First-principles data

Crystal & Space group & System & Theory & Remark & Mean distance from the doped site to its 7 nearest neighbours [Å] \\
\hline
Bi$_6$TeO$_{12}$ & R$\bar{3}$ & Ge dopant on a Bi site (Ge$_\text{Bi}$), 16.7% Ge doping & HSE06 & doubtful: the cells may differ in a second way, such as a distortion that only some of them made, so their differences needn't come from the stated change & 2.599 \\